Calculated properties

Y3LaO6 (Ia-3), n-type carriers | HSE06 + SOC | highest power factor over relaxation time (300 K): 3.2 ×10¹⁰ W/(m K² s) | highest power factor over relaxation time (600 K): 9.1 ×10¹⁰ W/(m K² s) | highest power factor over relaxation time (900 K): 15 ×10¹⁰ W/(m K² s)
InCuSeS (Cc), n-type carriers | r2SCAN + SOC (remark: The undoped crystal's own electrons and holes change the coefficient by 10 μV/K or more up to 10¹⁸ per cm³ at 600 K and up to 10¹⁹ at 900 K, and the second set's often at heavier doping and lower temperature too. Those values hang on the gap, and on giving electrons and holes the same relaxation time. r2SCAN usually makes a gap too narrow. HSE06 gives these bands a gap of 1.00 eV) | highest power factor over relaxation time (300 K): 0.92 ×10¹⁰ W/(m K² s) | highest power factor over relaxation time (600 K): 2.7 ×10¹⁰ W/(m K² s) | highest power factor over relaxation time (900 K): 5.2 ×10¹⁰ W/(m K² s)
Al2Cu2TeS3 (C2), hole transport | r2SCAN + SOC | highest power factor over relaxation time (300 K): 19 ×10¹⁰ W/(m K² s) | highest power factor over relaxation time (600 K): 37 ×10¹⁰ W/(m K² s) | highest power factor over relaxation time (900 K): 45 ×10¹⁰ W/(m K² s)
Sc2SrS4 (Pnma), n-type carriers | HSE06 + SOC | highest power factor over relaxation time (with a coefficient of at least 100 microvolt per K, 900 K): 19 ×10¹⁰ W/(m K² s)